DFT results

Task: estimate the Boltzmann equation in r2SCAN+rVV10 result for ZnGa4P4S in R3m (temperature: 300).
Answer: average κ_lat (r2SCAN+vdW, 300 K) 40.2 W/(m K), worst-direction phonon thermal conductivity kph at room temperature (Boltzmann transport, r2SCAN) 34.81 W/(m K), highest-to-lowest directional ratio of lattice thermal conductivity κl at room temperature obtained by solving the BTE with r2SCAN force constants 1.23, mean phonon Γ/ω at room temperature (r2SCAN BTE) 0.77 % and fractional contribution of intermode tunnelling to κph at room temperature from the phonon Boltzmann equation in r2SCAN 0.22 %